Computed values

compound & symmetry & system & theory & remark & result \\
\hline
BiNi$_{2}$AlO$_{6}$ & P$\bar{1}$ & - & r2SCAN+U+rVV10 & - & density 6.77 g/cm³; energy above competing phases 40 meV/atom \\
TaAg$_{3}$ & Fm$\bar{3}$m & - & PET-OMAD-S (machine-learned potential) & - & bulk modulus 155 GPa \\
BeAl$_{2}$SiN$_{4}$ & I$\bar{4}$2m & calculated at 600 K & r²SCAN & - & lattice thermal conductivity 42 W/(m K); isotopically pure lattice thermal conductivity 42 W/(m K); lattice thermal conductivity in 100 nm grains 28 W/(m K); lattice thermal diffusivity 11 mm²/s; isochoric heat capacity 3.72 MJ/(m³ K); heat capacity weighted anharmonic linewidth percent of frequency 0.72 \\
GaAl7O12 & R-3 & (01-12) surface, ending in half a plane of O over 4 O and 4 Al, from the bulk band edges & r²SCAN & - & surface ionization energy 8.8 eV \\
Pd2AuZn & Fm-3m & - & r²SCAN & - & interband ε2 (3 eV) 8.9; interband ε2 (5 eV) 5.7 \\
Pr$_{3}$Si$_{2}$O$_{8}$Cl & C2/c & - & r²SCAN & - & shear modulus 51.4 GPa; Young's modulus 134 GPa; Poisson ratio 0.30; density 5.28 g/cm³; hydrostatic bulk modulus 112 GPa; universal anisotropy index 0.23 \\
NiTa/a-HfO$_{2}$ gate stack & - & - & r²SCAN & a learned potential made the glass & work function of the parted electrode 4.192 eV; unrelaxed work of separation 2.967 J/m² \\
BiI$_{2}$Br & C2/m & - & r2SCAN+rVV10 & - & hole mass (at 14° from [10−1]) 0.56 m_e; hole mass (at 13° from [101]) 1.2 m_e; hole mass (along b) 1.9 m_e \\
Ni8Ir & I4/mmm & - & r²SCAN & - & states at the Fermi level per eV per atom of its element (Ni 3d) 0.97; states at the Fermi level per eV per atom of its element (Ir 5d) 0.69 \\
BaAu$_{2}$SiSe$_{3}$S & P1 & - & r2SCAN and r2SCAN+rVV10 & signs depend on the cell's orientation & Pockels coefficient (r23) 0.24 pm/V; Pockels coefficient (r43) -0.23 pm/V; Pockels coefficient (r61) -0.21 pm/V; Pockels coefficient (r11) -0.19 pm/V; Pockels coefficient (r52) -0.11 pm/V; Pockels coefficient (r41) 0.10 pm/V \\
Ta3Sb & P4/mmm & - & r²SCAN & - & mean Bader charge (Ta) 0.29 e; mean Bader charge (Sb) -0.88 e \\
LaPdSbO$_{6}$ & P312 & - & r²SCAN & - & electronic permittivity 4.96; ionic permittivity 9.52; refractive index 2.23; birefringence 0.269; reflectance below the gap 0.145; electronic polarisability 16.9 Å³ per formula unit \\